First-principles data

r2SCAN+D4 gives SiOCl2 (C2/m) a volume of the unit cell (16 atoms) of 398.6 Å³. SCAN+rVV10 gives Mg2 Te3 Zn1 (P-3m1) a volume of the conventional unit cell of 150.5 Å³, a number of formula units Z of 1 and a volume per atom of 25.08 Å³. DFT-r2SCAN gives Al10 Au5 Gd2 Si2 (I4/mmm) a unit cell volume of 702.6 Å³ and a number of formula units Z of 2. DFT-PBE gives α-WO3 (P4/nmm) a volume of the unit cell (Z = 2) of 114.7 Å³. DFT-PBEsol predicts that PdBi (Fm-3m) has a volume of the conventional unit cell of 178.7 Å³ and a number of formula units Z of 4. PET-OMat-S (machine-learned potential) predicts that Al1 N3 Zr4 (P63/mmc) has a unit cell volume of 229.5 Å³ and a number of formula units Z of 2. HSEsol+SOC gives Co1 Ir2 Nb1 (Ama2) a conventional cell volume (16 atoms) of 215.8 Å³ and a volume per atom of 13.49 Å³. MACE-MPA-0 (machine-learned potential) predicts that Al2 Pt2 Ta1 V1 (P-4m2) has a cell volume of 106.9 Å³ and a number of atoms in the cell of 6.